DFT-r2SCAN run on Na4RuH6 (space group R-3c), at a temperature of 300 K finished: lattice thermal conductivity in 100 nm grains = 2.5 W/(m K), isochoric heat capacity = 1.99 MJ/(m³ K), heat capacity weighted anharmonic linewidth percent of frequency = 3.2